DFT results

At the r2SCAN+U level, Na2Ce2Br7 (space group Imm2) shows an effective density of states at the valence band edge at 300 K of 1.5e+21 per cm³ and an energy separation to the next valence band of the same spin of 1.05 eV.
At the r2SCAN+rVV10 level, OsBrCl4 (space group P-1) shows an electric field gradient Vzz at Br of 40.8 ×10²¹ V/m², an asymmetry parameter η of the Br EFG tensor of 0.34, a size of the Br NMR quadrupolar coupling CQ of 304 MHz and a highest pure quadrupole resonance frequency of bromine of 155 MHz.
At the DFT (PBEsol) level, InSbS4 (space group P-1) shows a theoretical energy gap of 0.0 eV.
According to r2SCAN+rVV10, the Ba(110)–KBr(110) (rock salt structure) interface (remark: this method failed a lab check: a work of adhesion's change between two substrates) has a work of separation of 0.36 J/m2, an effective work of adhesion min(W_sep, 2γ_metal) of 0.36 J/m2 and a contact angle θ of 96 °.
According to DFT (r2SCAN), CaY3Ag2 (space group Pmc21) has a Ca 3d projected DOS at the Fermi level (states/eV per Ca atom) of 0.70, an Y 4d projected DOS at the Fermi level (states/eV per Y atom) of 1.11 and an Ag 4d projected DOS at the Fermi level (states/eV per Ag atom) of 0.052.
At the r2SCAN+SOC level, AuInSb(11-20) surface (space group P3m1) (slab thickness = 10.1 Å) shows a theoretical energy gap of 0.0 eV.
At the r2SCAN+rVV10 level, HfSnBr6 (space group P-31c) shows a mn* parallel to the (001) plane of 7.0 m0 and a conduction-band effective mass along c of 18 m0.
At the r2SCAN+rVV10 level, a-Ge50Si7Sb13S30 (remark: a learned potential made the glass) shows a mass per unit volume of 4.29 g cm⁻³.
According to DFT (r2SCAN), Zn2PN3 (space group Cmc21) (temp. 600 K) has a lattice thermal conductivity of 13 W/m-K, a phonon thermal conductivity of the isotopically pure crystal of 13 W/m-K, a lattice thermal conductivity of a polycrystal with 100 nm grains of 6.2 W/m-K, a lattice component of thermal diffusivity of 3.7 mm²/s, a heat capacity at constant volume (Cv) of 3.49 MJ/(m³ K) and an anharmonic phonon linewidth as a percentage of phonon frequency (weighted by heat capacity) of 2.4.
According to DFT (r2SCAN), V2Co2Ir2ZnAl (space group P-4m2) has a mean Bader basin volume V_Bader of V of 9.1 Å³, a mean Bader basin volume V_Bader of Co of 12.4 Å³, a mean Bader basin volume V_Bader of Ir of 22.2 Å³, a mean Bader basin volume V_Bader of Zn of 10.7 Å³ and a mean Bader basin volume V_Bader of Al of 4.8 Å³.
At the DFT (r2SCAN) level, Co5Ga6 (space group Immm) shows a net magnetic moment μ of 0.0 Bohr magnetons per atom.
According to DFT (r2SCAN), MgCrPt6 (space group P4/mmm) has a mean Bader basin volume V_Bader of Mg of 4.9 Å³, a mean Bader basin volume V_Bader of Cr of 9.4 Å³ and a mean Bader basin volume V_Bader of Pt of 17.6 Å³.